DFT results

| crystal | space group | case | method | result |
|---|---|---|---|---|
| orthorhombic BaCu(PO$_4$)F | #19 | - | r²SCAN+U | shear modulus 39 GPa; Young's modulus of elasticity 101 GPa |
| SrMg(CO3)2 | R-3 | at 300 K | r2SCAN | cubic anharmonic force as a percentage of the harmonic force at classical thermal displacements 13 |